DFT results

According to r2SCAN, monoclinic NbO$_5$P in P2$_1$/c has a Bader partial charge averaged over Nb sites of 3.01 e, a Bader partial charge averaged over P sites of 3.93 e and a Bader partial charge averaged over O sites of -1.39 e.

At the r2SCAN level, CTi$_2$ in Fd-3m shows a Bader partial charge averaged over Ti sites of 1.10 e and a Bader partial charge averaged over C sites of -2.20 e.